crystal, space group, functional, result
C20H18N2O6, P-1, r²SCAN+rVV10, electron DOS effective mass 2.9 m₀; CB effective density of states at room temperature 1.2e+20 cm⁻³; spacing of the two lowest CBs 0.98 eV; effective mass of holes 1.9 m₀; hole DOS effective mass 2.2 m₀; effective density of states in the valence band at room temperature 8e+19 cm⁻³
Gd2O4Zn, "C2/m, monoclinic", r²SCAN, electron DOS effective mass 0.55 m₀; CB effective density of states at room temperature 1e+19 cm⁻³; gap to the next-higher conduction band in the same spin channel 0.76 eV; effective mass of holes 2.7 m₀; hole DOS effective mass 4.0 m₀; effective density of states in the valence band at room temperature 2e+20 cm⁻³
EuTiO3Br, C2/m, r²SCAN, electron DOS effective mass 4.8 m₀; CB effective density of states at room temperature 2.7e+20 cm⁻³; gap to the next-higher conduction band in the same spin channel 0.01 eV; energy offset to the CBM of the other spin channel 2.82 eV; effective mass of holes 3.7 m₀; hole DOS effective mass 4.5 m₀
Br4Cs2V, "I4/mmm, tetragonal", r²SCAN+U+rVV10, electron DOS effective mass 3.2 m₀; CB effective density of states at room temperature 1.4e+20 cm⁻³; gap to the next-higher conduction band in the same spin channel 0.19 eV; effective mass of holes 9.7 m₀; hole DOS effective mass 9.9 m₀; effective density of states in the valence band at room temperature 7.8e+20 cm⁻³
Nb2O6Pd, "C2/c, monoclinic", r²SCAN, electron DOS effective mass 3.1 m₀; CB effective density of states at room temperature 1.3e+20 cm⁻³; spacing of the two lowest CBs 0.00 eV; effective mass of holes 4.9 m₀; hole DOS effective mass 11 m₀; effective density of states in the valence band at room temperature 9.7e+20 cm⁻³
Rb3AsF6, R3, r²SCAN, electron DOS effective mass 5.7 m₀; CB effective density of states at room temperature 3.5e+20 cm⁻³; spacing of the two lowest CBs 0.54 eV; effective mass of holes 16 m₀; hole DOS effective mass 20 m₀; effective density of states in the valence band at room temperature 2.3e+21 cm⁻³
Bi2InO7Ta, "Imma, orthorhombic", r²SCAN, electron DOS effective mass 0.58 m₀; CB effective density of states at room temperature 1.1e+19 cm⁻³; spacing of the two lowest CBs 0.75 eV; effective mass of holes 2.8 m₀; hole DOS effective mass 3.6 m₀; effective density of states in the valence band at room temperature 1.7e+20 cm⁻³
Br8Sn3V, "R-3m, rhombohedral", r²SCAN+U+rVV10, electron DOS effective mass 1.5 m₀; CB effective density of states at room temperature 4.5e+19 cm⁻³; gap to the next-higher conduction band in the same spin channel 0.25 eV; effective mass of holes 2.4 m₀; hole DOS effective mass 3.1 m₀; effective density of states in the valence band at room temperature 1.4e+20 cm⁻³
Tl2TiCl5, Pmmm, r²SCAN+U+rVV10, electron DOS effective mass 8.2 m₀; CB effective density of states at room temperature 5.8e+20 cm⁻³; gap to the next-higher conduction band in the same spin channel 0.12 eV; effective mass of holes 10 m₀; hole DOS effective mass 7.6 m₀; effective density of states in the valence band at room temperature 5.2e+20 cm⁻³
C14H34N4O4, "P-1, triclinic", r²SCAN+rVV10, electron DOS effective mass 3.6 m₀; CB effective density of states at room temperature 1.7e+20 cm⁻³; spacing of the two lowest CBs 0.13 eV; effective mass of holes 39 m₀; hole DOS effective mass 19 m₀; effective density of states in the valence band at room temperature 2e+21 cm⁻³
AgGaHg2Se4, "I-42m, tetragonal", HSE06 + spin-orbit coupling, electron DOS effective mass 0.059 m₀; CB effective density of states at room temperature 3.6e+17 cm⁻³; effective mass of holes 0.82 m₀; effective mass of holes m_h along the lowest-mass direction 0.70 m₀; largest principal hole effective mass 0.90 m₀; hole DOS effective mass 0.87 m₀
lead bismuth oxyiodide (PbBiO2I), "Cmcm, orthorhombic", r²SCAN, electron DOS effective mass 0.41 m₀; CB effective density of states at room temperature 6.5e+18 cm⁻³; spacing of the two lowest CBs 0.03 eV; effective mass of holes 1.2 m₀; hole DOS effective mass 5.9 m₀; effective density of states in the valence band at room temperature 3.6e+20 cm⁻³